DFT results

| Compound | Space group | Theory | Remark | Result |
|---|---|---|---|---|
| Zn$_2$Ba$_2$FrF$_9$ | R3m | r²SCAN | - | unit cell volume (hexagonal axes, 42 atoms) 648.9 Å³ |
| Mg$_3$Ca$_5$C$_{16}$ | Fmmm | PET-OMAD-S (machine-learned potential) | - | unit cell volume 1469 Å³; number of formula units Z 4 |
| Ba4BiSb3O12 | R-3 | r²SCAN | - | conventional cell volume (hexagonal axes) 930.0 Å³; number of atoms in the cell 60 |
| CaCu2Au2Al8 | C2/m | r²SCAN | - | unit cell volume 421.2 Å³; number of formula units Z 2; volume per atom 16.20 Å³ |
| WAl15C8 | P3m1 | r²SCAN | - | volume of the unit cell (24 atoms) 314.9 Å³; volume per atom 13.12 Å³ |
| Cr$_4$Mn$_3$LaO$_{12}$ | P1 | r2SCAN+U | - | unit cell volume 205.2 Å³; number of formula units Z 1 |
| ordered In$_{0.4}$Sc$_{0.6}$N | R3m | MACE-MPA-0 (machine-learned potential) | - | cell volume (hexagonal axes) 458.2 Å³; number of atoms in the cell 30 |
| CsPb2F5 | I4/mmm | HSE | - | volume of the conventional unit cell (Z = 2) 333.4 Å³ |
| Pt8Zn2Ga | C2/m | r²SCAN | - | unit cell volume (22 atoms) 327.4 Å³; volume per atom 14.88 Å³ |
| ZB GaAs | - | r²SCAN | - | cell volume 181.8 Å³; number of atoms in the cell 8 |
| PtNi | R$\bar{3}$m | MACE-MPA-0 (machine-learned potential) | - | conventional cell volume (hexagonal axes) 81.60 Å³; number of atoms in the cell 6; volume per atom 13.60 Å³ |
| Co$_5$Gd | P6/mmm | MACE-MPA-0 (machine-learned potential) | not the ground state | cell volume (6 atoms) 83.44 Å³ |